compound & space group & method & remark & result \\
\hline
baddeleyite-type titanium dioxide & #14 & PET-MAD-S 1.6 (machine-learned potential) & - & cell volume (12 atoms) 118.1 Å³; volume per atom 9.840 Å³ \\
BaIn$_2$La$_2$Se$_7$ & #55 & LAK & - & cell volume 708.2 Å³; number of atoms in the cell 24 \\
Co$_7$IrNi$_2$ & #12 & DFT-r2SCAN & - & cell volume 223.8 Å³; number of atoms in the cell 20; volume per atom 11.19 Å³ \\
CoHfPt$_6$ & #123 & DFT-PBEsol & - & cell volume (Z = 1) 120.0 Å³; volume per atom 15.00 Å³ \\
Sn$_3$Te$_{10}$Tl$_2$ & #97 & DFT-r2SCAN & - & cell volume (Z = 2) 1058 Å³; volume per atom 35.25 Å³ \\
PtSnSr & #129 & DFT-r2SCAN & - & cell volume 162.3 Å³; number of formula units Z 2 \\
CuAlPN3 & Cc & r2SCANh & - & cell volume (Z = 4) 241.9 Å³ \\
PPdY & #194 & DFT-r2SCAN & - & cell volume (6 atoms) 112.7 Å³ \\
B3 magnesium telluride & - & DFT-PBEsol & - & cell volume (8 atoms) 266.9 Å³ \\
CuNZr$_3$ & #47 & DFT-HSE06 & - & cell volume 86.64 Å³; number of atoms in the cell 5 \\
LaMg3In4 & P4/mmm & DFT-r2SCAN & - & cell volume 198.0 Å³; number of formula units Z 1 \\
SrFe2P2 & I4/mmm & DFT-PBEsol & - & cell volume (10 atoms) 157.7 Å³ \\
ordered Ti$_{2}$CGe$_{0.5}$Sn$_{0.5}$ & P$\bar{6}$m2, No. 187 & SevenNet-l3i5 (machine-learned potential) & - & cell volume (8 atoms) 113.9 Å³ \\
InGaSb2 & P3m1 & PW91 & - & cell volume 131.9 Å³; number of formula units Z 1; volume per atom 32.96 Å³ \\
BeCdHgS$_3$ & #44 & DFT-r2SCAN & - & cell volume (Z = 2) 256.6 Å³; volume per atom 21.39 Å³ \\
CaRb$_2$Se$_4$Sn$_2$ & #12 & DFT-HSE06 & - & cell volume 586.5 Å³; number of formula units Z 2 \\
Cu2CdGeTe4 & Pmn21 & r2SCAN+rVV10 & - & cell volume (16 atoms) 450.7 Å³; volume per atom 28.17 Å³ \\
As$_2$In$_6$NPSb$_2$ & #1 & MACE-MPA-0 (machine-learned potential) & - & cell volume 335.7 Å³; number of formula units Z 1; volume per atom 27.97 Å³ \\
LaC & I-43m & DFT-PBEsol & - & cell volume (16 atoms) 455.7 Å³ \\
MgAu2Al & P4/mmm & PET-OMat-S (machine-learned potential) & - & cell volume 69.14 Å³; number of formula units Z 1 \\
Cu$_2$GaTi & #225 & GAM & - & cell volume 222.6 Å³; number of formula units Z 4 \\
HfO$_5$W & #25 & PET-OMat-S (machine-learned potential) & - & cell volume 202.8 Å³; number of formula units Z 2 \\
BiMg$_2$O$_6$P & #63 & DFT-PBEsol & - & cell volume (40 atoms) 493.6 Å³; volume per atom 12.34 Å³ \\
CdI2-type cobalt(II) iodide & - & BLYP & it relaxed far from the starting structure & cell volume 169.9 Å³; number of formula units Z 1; volume per atom 56.65 Å³ \\